Y3Sc6Tl2PbC3 (C2/m); r2SCAN; unit-cell volume: 612.9 Å³; number of atoms in the cell: 30
Ge₄SeTe₃ (P2/c, #13); r2SCAN; cell volume V: 425.4 Å³; number of formula units Z: 2
LiSrAlF6 (P-31c); r2SCAN+rVV10; unit-cell volume: 225.0 Å³; number of atoms in the cell: 18; volume per atom: 12.50 Å³
Sb₂Te₃ (R-3m, #166); CHGNet 0.3.0+D3(BJ) (machine-learned potential); cell volume (hexagonal axes): 474.2 Å³; number of formula units Z: 3; volume per atom: 31.62 Å³
BaMnFeP₂ (I-4m2, #119); r2SCAN+rVV10 (remark: doubtful: the cells may be in different spin or electronic states, so their differences needn't come from the stated change); unit-cell volume: 191.1 Å³; number of formula units Z: 2
ZrTi₂Ga₄ (I4/mmm, #139); r2SCAN; unit-cell volume: 231.5 Å³; number of formula units Z: 2; volume per atom: 16.54 Å³
KAs₄O₆I (P6/mmm, #191); PBE; unit cell volume (Z = 1): 239.2 Å³; volume per atom: 19.93 Å³
Zr₃SSe₅ (Cm, #8); PET-OMAD-S+D3(BJ) (machine-learned potential); volume of the conventional unit cell: 400.6 Å³; number of formula units Z: 2; volume per atom: 22.26 Å³
YNiHgSi₂ (I-4m2, #119); HSE06; volume of the conventional unit cell: 172.3 Å³; number of atoms in the cell: 10
TlInIBr (P4mm); LDA; volume of the conventional unit cell (4 atoms): 124.9 Å³
Ba₆SbP₅ (P31m, #157); HSE06; unit cell volume (Z = 1): 419.2 Å³
Ca₂Ag₃Pb (P-6m2, #187); r2SCAN; unit cell volume: 292.9 Å³; number of formula units Z: 2; volume per atom: 24.41 Å³
SrLa3 (Pm-3m); PET-OMAD-S (machine-learned potential); unit cell volume: 149.6 Å³; number of formula units Z: 1
thortveitite-type Sc₂Ge₂O₇; LDA; volume of the unit cell (22 atoms): 267.7 Å³; volume per atom: 12.17 Å³
TmHg (Pm-3m, #221); r2SCAN; cell volume V (Z = 1): 50.18 Å³; volume per atom: 25.09 Å³
SnGe₃ (P-3m1, #164); GFN1-xTB (tight binding); cell volume V: 210.5 Å³; number of formula units Z: 2
Bi₈Rh₈O₂₇ (R3m, #160); r2SCAN; unit-cell volume (hexagonal axes, 129 atoms): 1597 Å³; volume per atom: 12.38 Å³
Zn₃BeSe₄ (I-42m, #121); r2SCAN; conventional cell volume: 339.4 Å³; number of formula units Z: 2; volume per atom: 21.21 Å³
ZrNbCN (Pmma, #51); OFR2; unit cell volume: 92.45 Å³; number of formula units Z: 2
Ti₂NbIr₉ (P-3m1, #164); LDA; volume of the unit cell (12 atoms): 168.2 Å³
MoGeSi (I4mm, #107); SevenNet-0 (machine-learned potential); cell volume (Z = 2): 86.62 Å³; volume per atom: 14.44 Å³
Sb₄Te₃ (R-3m, #166); rev-vdW-DF2; unit cell volume (hexagonal axes, 42 atoms): 1354 Å³; volume per atom: 32.24 Å³
BaCr4O9 (P-6c2); PBE+U; volume of the conventional unit cell (28 atoms): 431.8 Å³
Ti3GeC2 (P63/mmc); PBE+D3; conventional cell volume (Z = 2): 143.5 Å³